| Compound | Symmetry | Method | Remark | Total magnetic moment per formula unit [μB] |
|---|---|---|---|---|
| LiSr3RuO6 | R-3c | DFT (r2SCAN) | - | 0.00 |
| MnSb2F12 | P-1 | DFT-LDA | other calculations of this phase find no net moment | 5.00 |
| Ho5Tm3Ir2Ga2 | F-43m | DFT (r2SCAN) | 4f moments left out | 0.00 |
| NaZnP | P4/nmm | DFT (r2SCAN) | - | 0.00 |